B₂NP (P3m1, No. 156) | PET-OMAD-S (machine-learned potential) (remark: without LO-TO splitting) | maximum zone-center phonon frequency (no LO-TO splitting) 971 cm^-1
BaH₂SSe (P1̄, No. 2) | hybrid DFT (HSE06) | computed band gap 4.2 eV
Tl2SeBr4Cl2 (I4/mmm) | r2SCAN+rVV10 | theoretical density 5.62 g/cm3 | energy above the lowest-energy combination of other phases 2 meV per atom | cohesive energy per atom 2.44 eV/atom
CLaPRu₂ (Cmcm, No. 63) | linear response in r2SCAN | total EPC strength 0.30
AlAsInP (Pmm2, No. 25), biaxially strained by -1% in the (001) plane | DFT (PBEsol) | atomic volume 24 A^3/atom
LuPt2Cu (Fm-3m) | DFT (r2SCAN) | atomic volume 17 A^3/atom
Nb₃Sn₂V₃ (R32, No. 155), biaxially strained by +0.8% in the (0001) plane | DFT (LDA) | atomic volume 16 A^3/atom
K2Ir4BP3 (P4mm) | DFT (r2SCAN) | atomic volume 20 A^3/atom
MgClF (P4/nmm) | r2SCAN, of the electrons alone, at long wavelengths | optical refractive index 1.641 | Δn 0.089
H₄K₂Pd (I4/mmm, No. 139) | DFT (PBEsol) | largest normal-mode wavenumber at the simulation cell's Brillouin-zone center 1868 cm^-1
Ca2Pd4GeAs (Pmn21) | DFT (PBEsol) | net magnetization 0.0 μB/atom
Cl₃HgRb (P4/mmm, No. 123) | hybrid DFT (HSE06) | computed band gap 2.6 eV
AlKS₂ (I4/mcm, No. 140) | hybrid DFT (HSE06) | computed minimum vertical gap between the valence and conduction bands 4.97 eV
Al₂AsP (P3m1, No. 156), biaxially strained by -1.2% in the (112̄0) plane | PET-OMat-S+D3(BJ) (machine-learned potential) | E_strain 3.055 meV per atom | mean in-plane stress (negative in compression) -1.871 GPa
CsNbPo3 (P63/mmc) | r2SCAN+rVV10 | theoretical density 7.62 g/cm3 | energy above the lowest-energy combination of other phases 16 meV per atom | cohesive energy per atom 3.50 eV/atom | N(EF) 0.54 per eV per atom
K₃Te₇ (C2/m, No. 12) | DFT (r2SCAN) | net magnetization 0.0 μB/atom